compound, symmetry, system, method, remark, result
barium orthogermanate, #14, p-type conduction, r2SCAN + SOC, -, peak thermoelectric power factor per relaxation time at 300 K 5.7 ×10¹⁰ W/(m K² s)
half-Heusler HfIrSb, -, p-type conduction, HSE06 + SOC, -, "(PF/τ)_max (600 K, abs(S) ≥ 100 μV/K) 22 ×10¹⁰ W/(m K² s)"
antiperovskite Sr3SnO, Pm-3m, holes, HSE06 + SOC, -, peak thermoelectric power factor per relaxation time at 300 K 2.2 ×10¹⁰ W/(m K² s); peak thermoelectric power factor per relaxation time at 600 K 8.8 ×10¹⁰ W/(m K² s); peak thermoelectric power factor per relaxation time at 900 K 19 ×10¹⁰ W/(m K² s)
Sr2ZnMoO6, #87, p-type conduction, HSE06 + SOC, -, peak thermoelectric power factor per relaxation time at 300 K 49 ×10¹⁰ W/(m K² s); peak thermoelectric power factor per relaxation time at 600 K 82 ×10¹⁰ W/(m K² s); peak thermoelectric power factor per relaxation time at 900 K 93 ×10¹⁰ W/(m K² s)
C6H12Li2O12S2, P-1, holes, r2SCAN + SOC, "The holes are so heavy that they may hop rather than move in bands, which the calculation assumes", peak thermoelectric power factor per relaxation time at 300 K 5.3 ×10¹⁰ W/(m K² s); peak thermoelectric power factor per relaxation time at 600 K 3.4 ×10¹⁰ W/(m K² s); peak thermoelectric power factor per relaxation time at 900 K 2.4 ×10¹⁰ W/(m K² s)